First-principles data

Task: estimate the r2SCAN shifted to the HSE06 gap result for Ag2 Cl8 Cu3 (P1̄).
Answer: calculated absorption onset relative to the band gap 0.26 eV, E_onset (direct absorption, α = 10/μm) 2.42 eV, α_dir(589 nm) 1.8 per μm and η_max of an ideal 0.5 μm thick solar cell (direct transitions only) 21.5 %

Q: What does PET-OMAD-S (machine-learned potential) give for LaLiCdAs2 (P3m1) (+0.75% biaxial strain in the (0001) plane)?
A: The cell volume per atom is 23.5 Å³ per atom.

Task: estimate the OFR2 result for Ni4InAl3 (P4/mmm) (remark: doubtful: it includes the strain energy of another functional's geometry).
Answer: formation energy -0.53 eV/atom

Task: estimate the r2SCAN+SOC result for Ba1 Ge2 Sn3 (P6/mmm).
Answer: N(E) within ~0.2 eV of EF 0.436 states/eV per atom

Q: What does DFT-r2SCAN give for MnTi4S8 (C2/m)?
A: The net magnetization is 0.044 T and the P(EF) is -24 %.

Task: estimate the r2SCAN+rVV10 result for C₁₈H₁₆N₂O (P1̄).
Answer: n(C 2p) per atom summed over filled states 2.8, normalized first moment of the occupied C 2p projected density of states about the VBM -4.79 eV, n(H 1s) per atom summed over filled states 0.7, normalized first moment of the occupied H 1s projected density of states about the VBM -5.37 eV, n(O 2p) per atom summed over filled states 4.6 and normalized first moment of the occupied O 2p projected density of states about the VBM -3.04 eV

Q: What does r2SCAN+U give for Ba1 O14 P4 V2 (C2/c)?
A: The energy separation between the spin-up and spin-down valence band maxima is 0.22 eV and the E_CBM(opposite spin) − E_CBM is 0.01 eV.

Q: What does DFT-r2SCAN give for Mg3 Pt1 Rh2 Y3 (P6̄2m)?
A: The unscreened intraband plasma energy is 3.28 eV, the minimum unscreened plasma energy over polarizations is 2.95 eV, the lowest-energy plasmon is 11.83 eV, the LSPR quality factor −ε′/ε″ (λ = 633 nm) is 0.31, the solar absorptance of an opaque sample is 38 % and the light transmittance τv of a 10 nm layer is 25 %.

Task: estimate the GFN1-xTB (tight binding) result for C3 Ge2 (C2/m) (on the lattice of Si2C3).
Answer: reciprocal of the direction-averaged inverse hole effective mass 0.353 m_e

Task: estimate the r2SCAN shifted to the HSE06 gap result for NaAgZrS3 (P21/m).
Answer: long-wavelength refractive index 2.50, high-frequency dielectric constant 6.25, refractive index at 589 nm 2.75, Δn (long-wavelength limit) 0.260, Δn at 589 nm 0.359 and E_onset (direct absorption, α = 1/μm) 2.42 eV

Task: estimate the r2SCAN with HSE06 band edges result for the titanium hydride/zinc oxide (0001) interface (remark: this method failed its lab check).
Answer: Schottky barrier Φn -1.38 eV and Schottky barrier Φp 3.88 eV

Task: estimate the DFT-r2SCAN result for BaSmCuS3 (Cmcm).
Answer: static dielectric constant 14.7

Q: What does SevenNet-0 (machine-learned potential) give for Al1 As1 Ga4 N4 (I4̄m2) (at 10 GPa) (remark: doubtful: it relaxed to a cell whose proportions differ from the given one's by over 8%; without LO-TO splitting)?
A: The maximum zone-center phonon frequency (no LO-TO splitting) is 661 cm^-1.

Task: estimate the r2SCAN+rVV10 shifted to the HSE06 gap result for CdAs₂ (cadmium diarsenide) (I4₁22).
Answer: ordinary index no at 589 nm (E ⊥ c) 4.33 and refractive index along the c axis at 589 nm 4.47

Task: estimate the MACE-MPA-0 (machine-learned potential) result for CaCo2Ga2 (Fddd).
Answer: cell volume per atom 17.5 Å³ per atom

Task: estimate the r2SCAN with HSE06 band edges result for a substitutional Mg impurity at the Ga site in Cu1 Ga1 S1 Te1 (Cc) (in the growth that favours it most).
Answer: defect formation energy at mid-gap 0.29 eV

Q: What does r2SCAN+rVV10 give for Ag2 Ge1 Hg1 S3 Te1 (Cm)?
A: The Ag-projected mean phonon frequency is 72 cm^-1, the Hg-projected mean phonon frequency is 54 cm^-1, the Ge-projected mean phonon frequency is 195 cm^-1, the Te-projected mean phonon frequency is 111 cm^-1 and the S-projected mean phonon frequency is 245 cm^-1.

Q: What does r2SCAN+rVV10 with HSE06 band edges give for BaAg₅(101̄0) [P6/mmm] on gallium antimonide (110) [F4̄3m] (remark: this method failed a lab check: a barrier's change between two metals on one substrate)?
A: The Schottky barrier Φn is 0.58 eV and the Schottky barrier Φp is 0.03 eV.

Task: estimate the r2SCAN+U+rVV10 result for Cl9 Cs3 Mn2 Tl1 (P3̄m1).
Answer: mean Cs Bader volume 36.7 Å³, mean Tl Bader volume 22.5 Å³, mean Mn Bader volume 11.0 Å³ and mean Cl Bader volume 30.1 Å³

Q: What does DFT-r2SCAN give for Nb1 W1 (Fd3̄m) (on the lattice of TaNb)?
A: The average nearest-neighbor distance is 2.861 Å and the average nearest-neighbor distance at the 8-coordinate W site is 2.861 Å.

Task: estimate the DFT-r2SCAN result for Co1 Ru1 Y1 (Imma).
Answer: unscreened intraband plasma energy 3.80 eV, minimum unscreened plasma energy over polarizations 3.10 eV, lowest-energy plasmon 9.42 eV, LSPR quality factor −ε′/ε″ (λ = 633 nm) 0.20, solar absorptance of an opaque sample 37 % and light transmittance τv of a 10 nm layer 18 %

Q: What does DFT-r2SCAN give for Cr1 O6 Po1 Yb1 (P3̄1c)?
A: The mean Bader charge on ytterbium atoms is 2.22 e, the mean Bader charge on chromium atoms is 1.97 e, the mean Bader charge on polonium atoms is 2.85 e and the mean Bader charge on oxygen atoms is -1.17 e.

Task: estimate the r2SCAN+rVV10 result for As1 P1 Sr2 Zn1(100) (Cmc2₁) (terminated by As1 P1 Sr2 Zn1 over As1 P1 Sr2 Zn1).
Answer: outward relaxation of surface Sr atoms relative to the slab center -0.10 Å, outward relaxation of surface P atoms relative to the slab center -0.01 Å, outward relaxation of surface Zn atoms relative to the slab center -0.10 Å and outward relaxation of surface As atoms relative to the slab center 0.08 Å

Q: What does DFT-HSE06 give for BaZnO2 (P3121)?
A: The calculated energy band gap is 3.94 eV.